Computed values

formula & space group & theory & result \\
\hline
tetragonal CoFeP & P4/nmm & r2SCAN meta-GGA & interband ε2 (3 eV) 18; interband ε2 (5 eV) 8.2 \\
orthorhombic AgAuNSr$_{4}$ & Cmcm & r2SCAN meta-GGA & interband ε2 (0.5 eV) 20; interband ε2 (0.75 eV) 14; interband ε2 (1 eV) 23; interband ε2 (1.25 eV) 22; interband ε2 (1.5 eV) 7.8; interband ε2 (2 eV) 6.0 \\
monoclinic AgCu$_{3}$ & C2/c & r2SCAN meta-GGA & interband ε2 (0.5 eV) 14; interband ε2 (0.75 eV) 3.9; interband ε2 (1 eV) 1.8; interband ε2 (1.25 eV) 0.94; interband ε2 (1.5 eV) 0.58; interband ε2 (2 eV) 5.7 \\
SrLa2Mg3 & P4/mmm & r2SCAN meta-GGA & interband ε2 (0.5 eV) 76; interband ε2 (0.75 eV) 46; interband ε2 (1 eV) 31; interband ε2 (1.25 eV) 26; interband ε2 (1.5 eV) 22; interband ε2 (2 eV) 15 \\
tetragonal TiZn$_{3}$Zr$_{12}$ & P4/mmm & r2SCAN meta-GGA & interband ε2 (0.5 eV) 96; interband ε2 (0.75 eV) 72; interband ε2 (1 eV) 58; interband ε2 (1.25 eV) 45; interband ε2 (1.5 eV) 35; interband ε2 (2 eV) 22 \\
orthorhombic Pd$_{5}$Zn & Cmmm & r2SCAN meta-GGA & interband ε2 (0.5 eV) 87; interband ε2 (0.75 eV) 59; interband ε2 (1 eV) 52; interband ε2 (1.25 eV) 37; interband ε2 (1.5 eV) 30; interband ε2 (2 eV) 18 \\
YAgZn11 & C2/m & r2SCAN meta-GGA & interband ε2 (0.5 eV) 85; interband ε2 (0.75 eV) 53; interband ε2 (1 eV) 42; interband ε2 (1.25 eV) 30; interband ε2 (1.5 eV) 28; interband ε2 (2 eV) 25 \\
monoclinic C$_{2}$NbSc$_{2}$ & C2/c & r2SCAN meta-GGA & interband ε2 (3 eV) 10; interband ε2 (5 eV) 9.8 \\
hexagonal LaPdTl & P$\bar{6}$2m & r2SCAN meta-GGA & interband ε2 (0.5 eV) 56; interband ε2 (0.75 eV) 33; interband ε2 (1 eV) 28; interband ε2 (1.25 eV) 29; interband ε2 (1.5 eV) 26; interband ε2 (2 eV) 18 \\
monoclinic AuGa$_{2}$Pd & C2/m & r2SCAN meta-GGA & interband ε2 (0.5 eV) 52; interband ε2 (0.75 eV) 28; interband ε2 (1 eV) 14; interband ε2 (1.25 eV) 11; interband ε2 (1.5 eV) 9.9; interband ε2 (2 eV) 9.1 \\
Ca2Pd4InAs3 & P-4m2 & r2SCAN meta-GGA & interband ε2 (3 eV) 6.4; interband ε2 (5 eV) 6.3 \\
tetragonal Ag$_{2}$Mg$_{9}$Sr & I4$_{1}$/amd & r2SCAN meta-GGA & interband ε2 (3 eV) 5.3; interband ε2 (5 eV) 1.3 \\
cubic Mn$_{2}$Cm$_{2}$O$_{7}$ & Fd$\bar{3}$m & r²SCAN+U & interband ε2 (0.5 eV) 3.6; interband ε2 (0.75 eV) 3.2; interband ε2 (1 eV) 5.6; interband ε2 (1.25 eV) 4.9; interband ε2 (1.5 eV) 5.2; interband ε2 (2 eV) 4.4 \\
monoclinic Nb$_{8}$TaTi$_{2}$ & C2/m & r2SCAN meta-GGA & interband ε2 (0.5 eV) 176; interband ε2 (0.75 eV) 66; interband ε2 (1 eV) 34; interband ε2 (1.25 eV) 24; interband ε2 (1.5 eV) 19; interband ε2 (2 eV) 14 \\
Ca2Pt5Si3 & Ibam & r2SCAN meta-GGA & interband ε2 (3 eV) 9.9; interband ε2 (5 eV) 6.2 \\
orthorhombic Al$_{2}$CaLa & Amm2 & r2SCAN meta-GGA & interband ε2 (0.5 eV) 40; interband ε2 (0.75 eV) 29; interband ε2 (1 eV) 26; interband ε2 (1.25 eV) 27; interband ε2 (1.5 eV) 22; interband ε2 (2 eV) 15 \\